crystal  space group  theory  result
InGaN₂  P3m1, No. 156  PET-MAD-S 1.6 (machine-learned potential)  cell volume V 53.76 Å³; number of formula units Z 1; volume per atom 13.44 Å³
AgInO(AsO₄)  P1̄, No. 2  r²SCAN+rVV10  cell volume 404.5 Å³; number of atoms in the cell 32; volume per atom 12.64 Å³
NaSnBi  P63mc  PBEsol  conventional cell volume (Z = 2) 195.0 Å³
V6C3N  R3  PBEsol  unit cell volume (hexagonal axes) 296.9 Å³; number of atoms in the cell 30